Simulation summary

Within Stillinger-Weber (force field), Hg₂SeTe (P3m1) is found to have a cell volume V of 246.7 Å³, a number of formula units Z of 2 and a volume per atom of 30.84 Å³.